Calculated properties

- Ca2NCl (calcium nitride chloride) [No. 166]: r²SCAN+rVV10 ρ 2.88 g cm⁻³, E_compound − E_competing phases -143 meV per atom, cohesive energy 4.53 eV per atom